Calculated properties

TaRhPtCu (I-4m2) | DFT-r2SCAN | plasma frequency: 5.32 eV | rms electron group velocity at E$_F$: 6.47 ×10⁵ m/s | electrical resistivity times electron MFP: 11.6 ×10⁻¹⁶ Ω m² | minimum unscreened plasma frequency: 4.49 eV | ħω_p (max): 6.69 eV | resistivity–mean free path product along the best axis: 7.33 ×10⁻¹⁶ Ω m²
Pd$_6$TaSc (P4/mmm, #123) | DFT-r2SCAN | plasma frequency: 2.30 eV | rms electron group velocity at E$_F$: 3.69 ×10⁵ m/s | electrical resistivity times electron MFP: 42.5 ×10⁻¹⁶ Ω m² | minimum unscreened plasma frequency: 2.08 eV | ħω_p (max): 2.40 eV | resistivity–mean free path product along the best axis: 36.4 ×10⁻¹⁶ Ω m²
Mn$_2$AcSr$_3$O$_8$ (Amm2, #38) | r2SCAN+U | plasma frequency: 2.42 eV | rms electron group velocity at E$_F$: 8.29 ×10⁵ m/s | electrical resistivity times electron MFP: 72.0 ×10⁻¹⁶ Ω m² | minimum unscreened plasma frequency: 0.16 eV | ħω_p (max): 3.00 eV | resistivity–mean free path product along the best axis: 47.0 ×10⁻¹⁶ Ω m²
MnP$_3$ (Pnma, #62) | DFT-r2SCAN | plasma frequency: 2.46 eV | rms electron group velocity at E$_F$: 2.77 ×10⁵ m/s | electrical resistivity times electron MFP: 25.7 ×10⁻¹⁶ Ω m² | minimum unscreened plasma frequency: 1.42 eV | ħω_p (max): 3.57 eV | resistivity–mean free path product along the best axis: 13.1 ×10⁻¹⁶ Ω m²
Pt$_2$RhRu (P4mm, #99) | DFT-r2SCAN | plasma frequency: 6.91 eV | rms electron group velocity at E$_F$: 5.62 ×10⁵ m/s | electrical resistivity times electron MFP: 6.01 ×10⁻¹⁶ Ω m² | minimum unscreened plasma frequency: 5.40 eV | ħω_p (max): 7.55 eV | resistivity–mean free path product along the best axis: 4.98 ×10⁻¹⁶ Ω m²
AlFe$_5$Hf$_2$B$_2$ (P4/mbm, #127) | DFT-r2SCAN | plasma frequency: 3.12 eV | rms electron group velocity at E$_F$: 2.67 ×10⁵ m/s | electrical resistivity times electron MFP: 16.9 ×10⁻¹⁶ Ω m² | minimum unscreened plasma frequency: 1.73 eV | ħω_p (max): 4.82 eV | resistivity–mean free path product along the best axis: 7.99 ×10⁻¹⁶ Ω m²
Ir$_3$Mn (Pm$\bar{3}$m, #221) | DFT-r2SCAN | plasma frequency: 5.50 eV | rms electron group velocity at E$_F$: 4.19 ×10⁵ m/s | electrical resistivity times electron MFP: 7.55 ×10⁻¹⁶ Ω m²
Pt$_6$Sc$_5$Ca (Cmmm, #65) | DFT-r2SCAN | plasma frequency: 6.13 eV | rms electron group velocity at E$_F$: 7.21 ×10⁵ m/s | electrical resistivity times electron MFP: 9.74 ×10⁻¹⁶ Ω m² | minimum unscreened plasma frequency: 5.86 eV | ħω_p (max): 6.30 eV | resistivity–mean free path product along the best axis: 9.06 ×10⁻¹⁶ Ω m²